Computed values

optB86b-vdW run on cubic WTcSb (F-43m, #216) finished: magnetic moment per formula unit = 0.00 μB
hybrid DFT (HSE06) run on YTiS (P4/nmm) (remark: another spin order may be lower) finished: magnetic moment per formula unit = 0.90 μB
DFT (r2SCAN) run on Cu7Be6 (R-3m) finished: magnetic moment per formula unit = 0.00 μB
hybrid DFT (HSE06) run on orthorhombic CoFe3Ni8 (Fmmm, #69) (remark: another spin order may be lower) finished: magnetic moment per formula unit = 17.34 μB
DFT (LDA) run on cubic MnCo2Sn (Fm-3m, #225) finished: magnetic moment per formula unit = 5.03 μB
r2SCAN+rVV10 run on MgCdTe2 (P-4m2) finished: magnetic moment per formula unit = 0.00 μB
DFT (PBE) run on hexagonal TiCuSi (P-62m, #189) finished: magnetic moment per formula unit = 0.00 μB
DFT (r2SCAN) run on trigonal SnGe5O12 (P-31m, #162) finished: magnetic moment per formula unit = 0.00 μB